compound; symmetry; theory; result
BaBiO2Br; I4mm; DFT-PBEsol; "unit cell volume 221.5 Å³; number of atoms in the cell 10"
NaCr2F6; Pmn2_1; DFT-r2SCAN; unit-cell volume (Z = 2) 227.9 Å³
Nb5Pt; Cmmm; WC; "unit cell volume (12 atoms) 205.8 Å³; volume per atom 17.15 Å³"
Pd2Cu4Ag; Cm; SOGGA; "volume of the unit cell (Z = 2) 181.3 Å³; volume per atom 12.95 Å³"
BaSr2NiSi2O8; P-3m1; r2SCAN+rVV10; unit-cell volume (Z = 1) 180.1 Å³
Mg2V2O7; C2/m; r2SCAN+rVV10; volume of the unit cell (22 atoms) 262.5 Å³
MgZn2O3; Cmc2_1; rigid-ion Morse (force field); "conventional cell volume 282.7 Å³; number of formula units Z 4; volume per atom 11.78 Å³"
Na2Sn2O3; Pmn2_1; DFT-r2SCAN; "cell volume V 246.7 Å³; number of atoms in the cell 14; volume per atom 17.62 Å³"
Ba4GeP; P4/mmm; DFT-PBEsol; unit cell volume (6 atoms) 229.1 Å³
Sn3PtTe8; C2/m; r2SCAN+rVV10; unit cell volume (Z = 2) 702.7 Å³
Rb2PoI6; I4/m; LAK; "unit cell volume 836.5 Å³; number of atoms in the cell 18; volume per atom 46.47 Å³"
Mg2AuAg; P4/mmm; DFT-r2SCAN; "unit-cell volume 70.74 Å³; number of formula units Z 1"
zinc-blende ZnTe; -; DFT-PBE; "volume of the unit cell (8 atoms) 239.3 Å³; volume per atom 29.91 Å³"
NaInClBr; P4mm; MACE-MPA-0 (machine-learned potential); "unit cell volume 125.2 Å³; number of formula units Z 1"
LaGaO2S; P4mm; SevenNet-l3i5+D3(BJ) (machine-learned potential); volume of the conventional unit cell (Z = 1) 83.51 Å³
CdIn2SiO4; P-3m1; PBE+D3(BJ); "unit-cell volume 116.7 Å³; number of atoms in the cell 8"